* CuAl3Sb2Te2 in P-4m2: rev-vdW-DF2 calculated band gap 0.69 eV
* Ba2PtH4 in I4/mmm, on the lattice of Sr2PtH4: HSE calculated smallest direct gap 2.614 eV
* monoclinic Ag4CuF7 in C2/m, No. 12: r²SCAN volume 13.4 Å³ per atom
* monoclinic RbFeSe2 in C2/c, No. 15: r2SCAN+rVV10 rms displacement at 298 K (Se, a) 0.142 Å, rms displacement at 298 K (Se, b) 0.144 Å, rms displacement at 298 K (Se, c) 0.122 Å
* tetragonal Pd4AuZn3 in P4/mmm, No. 123: r²SCAN states at Fermi level with spin-orbit coupling 0.25 per eV per atom
* tetragonal FePd3Pt4 in I4/mmm, No. 139: r²SCAN mean Bader basin volume (Fe) 9.6 Å³, mean Bader basin volume (Pd) 14.2 Å³, mean Bader basin volume (Pt) 16.7 Å³
* Hf2TiNi3PdAs4 in Pm: r²SCAN mean Bader charge (Hf) 1.69 e, mean Bader charge (Ti) 1.43 e, mean Bader charge (Ni) -0.20 e, mean Bader charge (Pd) -0.61 e, mean Bader charge (As) -0.90 e
* orthorhombic Ti2VGe6 in C222, No. 21, (001) slab, 13.4 Å thick layer: GGA-PBEsol density of states within about 0.2 eV of the Fermi level 0.682 states/eV per atom
* VWCr3 in Cmcm: r²SCAN sizes of spin moments (with spin-orbit coupling, V) 1.21 μB, sizes of spin moments (with spin-orbit coupling, W) 0.46 μB
* Sr2Au4Zn3In in P-4m2: r²SCAN formation energy -0.57 eV per atom
* Ta3I7(001) covered by V2B3(010): r2SCAN+rVV10 (remark: this method failed a lab check: work of separation) work of separation 0.78 J/m²
* CaZnSb2 in I4/mmm: r2SCAN+rVV10 mean Bader charge (Ca) 1.40 e, mean Bader charge (Zn) 0.28 e, mean Bader charge (Sb) -0.84 e
* normal spinel magnesium aluminate: r2SCAN+D4 highest phonon at Γ with LO-TO splitting 861 cm⁻¹
* monoclinic BaAuSe3 in P2_1/m, No. 11, negative charge carriers (e⁻): r2SCAN+SOC (remark: The undoped crystal's own electrons and holes change the coefficient by 10 μV/K or more up to 10²¹ per cm³ at 300 K, up to 10²¹ at 600 K and up to 10²¹ at 900 K, and the second set's often at heavier doping and lower temperature too. Those values, of which some even have their sign reversed, hang on the overlap, and on giving electrons and holes the same relaxation time. r2SCAN can close a real gap. HSE06 gives these bands no gap) Seebeck coefficient at 900 K (doping 1e+18 per cm³) 1 μV/K, Seebeck coefficient at 900 K (doping 1e+19 per cm³) 1 μV/K, Seebeck coefficient at 900 K (doping 1e+20 per cm³) 2 μV/K, Seebeck coefficient at 900 K (doping 1e+21 per cm³) 8 μV/K
* Ca2Ir4ZnP3 in P-4m2: r²SCAN permittivity at 633 nm (ε1) 3.6, permittivity at 633 nm (ε2) 20
* monoclinic La2Mg2In in C2/m, No. 12: r²SCAN elastic constant (C11) 80.4 GPa, elastic constant (C12) 12.5 GPa, elastic constant (C13) 21.2 GPa, elastic constant (C22) 66.5 GPa, elastic constant (C23) 33.8 GPa, elastic constant (C33) 55.2 GPa
* hexagonal SrCaNI in P6_3mc, No. 186, neutral vacant iodine site (VI), 32-site supercell, all Δμ = 0 relative to the elemental phases: PET-OMat-S+D3(BJ) (machine-learned potential) formation energy 3.71 eV
* orthorhombic Sc4NiSi8 in Pmm2, No. 25: r²SCAN (remark: metallic, and in good metals electrons carry most of the heat) bulk over shear modulus 1.28, longitudinal sound speed 7.44 km/s, transverse sound speed 4.60 km/s, mean sound speed 5.08 km/s, Debye temperature 597 K, minimum lattice thermal conductivity 1.4 W/(m K)
* orthorhombic Sc11Pd4Au9 in Cmmm, No. 65: r²SCAN electrons per atom (filled shells, Sc 3d) 1.8, band centre from the Fermi level (filled shells, Sc 3d) -2.40 eV, electrons per atom (filled shells, Pd 4d) 9.3, band centre from the Fermi level (filled shells, Pd 4d) -3.74 eV, electrons per atom (filled shells, Au 5d) 9.6, band centre from the Fermi level (filled shells, Au 5d) -5.08 eV
* tetragonal BaNdGaO4 in I4mm, No. 107: r²SCAN shear modulus 71 GPa, Young's modulus 183 GPa
* orthorhombic lanthanum tantalate, substitutional nitrogen impurity at the oxygen site (NO), 4a position with (x, y, z) = (0, 0.47, 0.39): HSE (remark: The perfect crystal gains by a distortion that a defect or a carrier set off in another calculation, so it is probably unstable at 0 K, and these numbers are for the undistorted form) transition level above valence band (+3/+2) 1.23 eV, transition level below conduction band (+3/+2) 3.73 eV
* triclinic Ti4O7 (tetratitanium heptoxide) in P1, No. 1: r2SCAN+U bulk modulus 187 GPa
* beta-Ga2O3 in C2/m, Cl on O's site next to N on O's site: r²SCAN lowest energy found relative to the nearest pair (charge 0, 4.01 Å apart) 0.23 eV, lowest energy found relative to the nearest pair (charge 0, 4.41 Å apart) 0.40 eV
* tetragonal Pb2ZrTiO6 (PZT 50/50) in P4mm, No. 99: r²SCAN volume 13.8 Å³ per atom